First-principles data

Calculations on TiCdTl₂S₄ (I-42m, tetragonal) with MACE-MPA-0 (machine-learned potential) yield a formation energy of -0.76 eV per atom.

Calculations on KTlS2 (I4/mcm) with r2SCAN+D3(BJ) yield a formation energy of -0.88 eV per atom.

With r2SCAN+U+rVV10, we obtain for Fe₂Tl₃NaCl₈ (C2, monoclinic) a formation energy of -1.28 eV per atom.

With r2SCAN+rVV10, we obtain for AlPSe₃ (C2/m, monoclinic) a formation energy of -0.43 eV per atom.

With DFT-r2SCAN, we obtain for Zr₂Sc₆N (C2/c, monoclinic) a formation energy of -0.44 eV per atom.

With r2SCAN+rVV10, we obtain for C₁₁H₉Cl₂NO₆ (P-1, triclinic) a formation energy of -0.45 eV per atom.

With DFT (LDA), we obtain for SnHfPd₆ (Fm-3m, cubic) a formation energy of -0.71 eV per atom.

With rVV10, we obtain for Sc2CF2 (R-3m) a formation energy of -2.55 eV per atom.